## CaNi3 in P63/mmc
r2SCAN results
cell volume: 131.8 Å³
number of formula units Z: 2

## Fe6Mn3Ni4Pt2 in P-1
PBEsol results
remark: doubtful
cell volume (Z = 1): 166.6 Å³
volume per atom: 11.11 Å³

## CrMo8 in I4/mmm
r2SCAN results
cell volume (Z = 2): 273.5 Å³

## Cd3HgSTe3 in P3m1
r2SCAN results
cell volume: 261.8 Å³
number of formula units Z: 1
volume per atom: 32.73 Å³

## ordered Mg0.4Cd0.2Zn0.4Te in I-4m2
PET-OMAD-S (machine-learned potential) results
cell volume (20 atoms): 625.9 Å³

## Mg2SeTe in I-42d
WC results
cell volume: 474.0 Å³
number of formula units Z: 4

## orthorhombic Sb2Se3 in Pnma
PBE results
cell volume (20 atoms): 598.6 Å³

## AlCuHf2 in Amm2
HSE06 results
cell volume (8 atoms): 146.3 Å³

## Au6BSi2 in P-62m
PBE results
cell volume: 155.1 Å³
number of atoms in the cell: 9

## KO4Tl2V in P2_1/m
r2SCAN+rVV10 results
cell volume: 304.8 Å³
number of formula units Z: 2

## Au4CaSb in F-43m
PET-OMat-S (machine-learned potential) results
cell volume: 513.5 Å³
number of formula units Z: 4

## HfSnTaTe6 in P3m1
rev-vdW-DF2 results
cell volume: 267.1 Å³
number of atoms in the cell: 9